Simulation summary

| compound | space group | case | theory | remark | result |
|---|---|---|---|---|---|
| Cu5SnP | P4/mmm | - | DFT (r2SCAN) | - | free-carrier plasma energy without interband screening 5.66 eV; minimum unscreened plasma energy over polarizations 5.24 eV; lowest plasmon frequency 15.50 eV; α$_{s}$ (opaque sample) 42 %; T$_{lum}$ (film thickness 10 nm) 32 %; spectral width of the indefinite-permittivity range 0.00 eV |
| V$_{2}$CrGe | P4$_{2}$/mmc | - | DFT (r2SCAN) | The state that began with all its spins parallel has lost its moments, and lies 51 meV per spin above this order in r2SCAN, which is far less than parallel spins do in the model. So its spins don't follow the model, and none of these values can be relied on | Néel temperature 678 K; mean-field ordering temperature 1390 K; paramagnetic Curie–Weiss temperature -744 K; magnon energy bandwidth 433 meV; maximum spin-wave velocity 160 km/s; minimum spin-wave velocity 77 km/s |
| MnFe$_{6}$Pd | Pmm2 | - | PET-OMat-S (machine-learned potential) | - | lowest optical phonon frequency at Γ (imaginary shown as negative) 78.34 cm-1 |
| ordered Hg$_{0.5}$Cd$_{0.5}$S | P3m1 | electrons in the conduction band | HSE06 + spin-orbit coupling | - | S (600 K, doping 1e+18 cm⁻³) -311 uV/K; S (600 K, doping 1e+19 cm⁻³) -138 uV/K; S (600 K, doping 1e+20 cm⁻³) -44 uV/K |
| Sr3SbAs2 | P-62m | - | r²SCAN+rVV10 | - | single-crystal elastic constant C11 73.2 GPa; single-crystal elastic constant C12 31.9 GPa; single-crystal elastic constant C13 21.2 GPa; single-crystal elastic constant C33 74.3 GPa; single-crystal elastic constant C44 24.6 GPa |
| Zr$_{3}$BrCl$_{7}$ | P3m1 | - | r²SCAN+rVV10 | - | enthalpy of formation -2.04 eV per atom |
| Ti2PdN | R3m | - | DFT (r2SCAN) | - | spectral width of the indefinite-permittivity range 0.00 eV; mean imaginary part of the interband dielectric function from 800 to 2500 nm 44 |
| Ga$_{2}$SiO$_{4}$F$_{2}$ | Pnma | at 300 K | DFT (r2SCAN) | - | κ$_{L}$,a 13 W/(m·K); lattice thermal conductivity along the b axis 11 W/(m·K); lattice part of the thermal conductivity along c 12 W/(m·K) |
| Ti$_{4}$VN$_{4}$ | I4/m | - | DFT-PBEsol | - | enthalpy of formation -1.72 eV per atom |
| NbFeCo$_{4}$ | F$\bar{4}$3m | - | DFT (LDA) | - | magnetic moment per atom 0.98 μB per atom |
| Ca$_{3}$SnSe$_{4}$ | R$\bar{3}$m | temperature: 300 | Boltzmann equation in r²SCAN | - | Tr(κ$_{L}$)/3 at 300 K from DFT (r2SCAN) and the Boltzmann transport equation 1.59 W/(m·K); lattice thermal conductivity along the least conductive direction at 300 K (BTE, r2SCAN) 1.35 W/(m·K); ratio of largest to smallest principal lattice thermal conductivity at 300 K from the phonon Boltzmann equation at the r²SCAN level 1.27; average frequency-normalised phonon linewidth at 300 K (Boltzmann transport, r2SCAN) 4.75 %; relative coherence contribution to the lattice thermal conductivity at 300 K (BTE, r2SCAN) 18.52 % |
| Y$_{6}$As$_{5}$Te(131) surface | C2/m | - | r²SCAN+rVV10 | - | E$_{surf}$ 0.84 J m-2 |